According to DFT-PBE, Pr3LaCo8P8 in P4/mmm, No. 123 has a unit cell volume of 313.8 Å³, a number of formula units Z of 1 and a volume per atom of 15.69 Å³. According to DFT (r2SCAN), BeZn2S2Te in Imm2 has a unit cell volume (Z = 2) of 246.1 Å³. At the DFT-PBEsol level, Th3B2C3 in P2/m, No. 10 shows a unit cell volume of 123.6 Å³ and a number of formula units Z of 1. According to DFT (r2SCAN), Sr3ZrSe5 in C2/m has a unit cell volume (72 atoms) of 2303 Å³. At the SevenNet-0 (machine-learned potential) level, Sr3CaBr8 in I4/mmm, No. 139 shows a unit cell volume (24 atoms) of 808.4 Å³. At the r2SCAN+rVV10 level, AlGeNO2 in Imma, No. 74 shows a unit cell volume of 186.2 Å³ and a number of formula units Z of 4. At the rev-vdW-DF2 level, VF5 in P4/n, No. 85 shows a unit cell volume (Z = 2) of 165.5 Å³ and a volume per atom of 13.79 Å³. At the DFT-PBEsol level, LuSe2 in Pma2 shows a unit cell volume of 255.1 Å³, a number of formula units Z of 4 and a volume per atom of 21.26 Å³. At the SevenNet-l3i5 (machine-learned potential) level, HfSiO4 in I41/amd shows a unit cell volume of 263.6 Å³ and a number of formula units Z of 4. According to r2SCAN+rVV10, KAg2SbS4 in I-42m, No. 121 has a unit cell volume of 393.4 Å³ and a number of formula units Z of 2. According to DFT (r2SCAN), Li5NiCuSi2 in P3m1 has a unit cell volume of 110.9 Å³, a number of atoms in the cell of 9 and a volume per atom of 12.32 Å³. According to DFT-PBE, G-phase Hf6Co16Si7 has a unit cell volume (Z = 4) of 1453 Å³. According to DFT-PBEsol, Li2SrGeS4 in I-42m has a unit cell volume of 326.5 Å³ and a number of atoms in the cell of 16. According to DFT-PBE, wolframite-type GaTaO4 has a unit cell volume of 131.5 Å³ and a number of formula units Z of 2. According to PET-OMAD-S (machine-learned potential), Zr2Fe in I4/mcm has a unit cell volume (Z = 4) of 215.2 Å³. At the PET-OMat-S (machine-learned potential) level, YAu2 in I4/mmm, No. 139 shows a unit cell volume of 127.2 Å³ and a number of formula units Z of 2.